{"compound": "SrCaGaGe", "space_group": "Amm2", "method": "r2SCAN", "Ge-site Vzz [×10²¹ V/m²]": -5.54, "asymmetry parameter η of the Ge EFG tensor": 0.29, "abs(CQ) for Ge [MHz]": 26.3, "highest nuclear quadrupole resonance frequency of germanium [MHz]": 4.35}
{"compound": "Mg2Pd3Al2", "space_group": "R-3m", "method": "r2SCAN", "Mg-site Vzz [×10²¹ V/m²]": 1.60, "asymmetry parameter η of the Mg EFG tensor": 0.00, "abs(CQ) for Mg [MHz]": 7.69, "highest nuclear quadrupole resonance frequency of magnesium [MHz]": 2.31, "Al-site Vzz [×10²¹ V/m²]": -2.98, "asymmetry parameter η of the Al EFG tensor": 0.00}
{"compound": "PbIBr", "space_group": "Pnma", "method": "r2SCAN+rVV10", "Br-site Vzz [×10²¹ V/m²]": 7.48, "asymmetry parameter η of the Br EFG tensor": 0.02, "abs(CQ) for Br [MHz]": 55.8, "highest nuclear quadrupole resonance frequency of bromine [MHz]": 27.9}
{"compound": "HgIn2SnI4", "space_group": "C2/m", "method": "r2SCAN+rVV10", "In-site Vzz [×10²¹ V/m²]": 3.71, "asymmetry parameter η of the In EFG tensor": 0.34, "abs(CQ) for In [MHz]": 69.2, "highest nuclear quadrupole resonance frequency of indium [MHz]": 11.4, "Sn-site Vzz [×10²¹ V/m²]": 1.03, "asymmetry parameter η of the Sn EFG tensor": 0.89}
{"compound": "Rb2Tl3InBr6", "space_group": "C2/m", "method": "r2SCAN+rVV10", "Rb-site Vzz [×10²¹ V/m²]": -0.39, "asymmetry parameter η of the Rb EFG tensor": 0.35, "abs(CQ) for Rb [MHz]": 1.25, "highest nuclear quadrupole resonance frequency of rubidium [MHz]": 0.635, "In-site Vzz [×10²¹ V/m²]": -0.81, "asymmetry parameter η of the In EFG tensor": 0.20}
{"compound": "AgZn5Al4", "space_group": "C2/m", "method": "r2SCAN", "Ag-site Vzz [×10²¹ V/m²]": -3.26, "asymmetry parameter η of the Ag EFG tensor": 0.85}
{"compound": "CsLiSbCl6", "space_group": "P312", "method": "r2SCAN+rVV10", "Cs-site Vzz [×10²¹ V/m²]": -7.30, "asymmetry parameter η of the Cs EFG tensor": 0.00, "abs(CQ) for Cs [MHz]": 0.606, "highest nuclear quadrupole resonance frequency of cesium [MHz]": 0.130, "Li-site Vzz [×10²¹ V/m²]": 0.00, "Sb-site Vzz [×10²¹ V/m²]": -0.37}
{"compound": "YCoGa3", "space_group": "Pnma", "method": "r2SCAN", "Y-site Vzz [×10²¹ V/m²]": 5.05, "asymmetry parameter η of the Y EFG tensor": 0.58, "Co-site Vzz [×10²¹ V/m²]": 1.94, "asymmetry parameter η of the Co EFG tensor": 0.48, "abs(CQ) for Co [MHz]": 19.8, "highest nuclear quadrupole resonance frequency of cobalt [MHz]": 4.13}
{"compound": "RbSbH2Br8", "space_group": "P-1", "method": "r2SCAN+rVV10", "Rb-site Vzz [×10²¹ V/m²]": -4.36, "asymmetry parameter η of the Rb EFG tensor": 0.68, "abs(CQ) for Rb [MHz]": 14.1, "highest nuclear quadrupole resonance frequency of rubidium [MHz]": 7.56, "Sb-site Vzz [×10²¹ V/m²]": 2.72, "asymmetry parameter η of the Sb EFG tensor": 0.52}
{"compound": "La4ZnAl3", "space_group": "R-3m", "method": "r2SCAN", "Zn-site Vzz [×10²¹ V/m²]": 0.53, "asymmetry parameter η of the Zn EFG tensor": 0.00, "abs(CQ) for Zn [MHz]": 1.56, "highest nuclear quadrupole resonance frequency of zinc [MHz]": 0.467}
{"compound": "K2MgS2", "space_group": "Ibam", "method": "r2SCAN+rVV10", "K-site Vzz [×10²¹ V/m²]": -1.75, "asymmetry parameter η of the K EFG tensor": 0.32, "abs(CQ) for K [MHz]": 2.55, "highest nuclear quadrupole resonance frequency of potassium [MHz]": 1.29, "Mg-site Vzz [×10²¹ V/m²]": -0.70, "asymmetry parameter η of the Mg EFG tensor": 0.49}
{"compound": "TlAuS", "space_group": "Pmma", "method": "r2SCAN+rVV10", "Tl-site Vzz [×10²¹ V/m²]": 18.8, "asymmetry parameter η of the Tl EFG tensor": 0.18, "S-site Vzz [×10²¹ V/m²]": -8.99, "asymmetry parameter η of the S EFG tensor": 0.15, "abs(CQ) for S [MHz]": 15.1, "highest nuclear quadrupole resonance frequency of sulfur [MHz]": 7.57}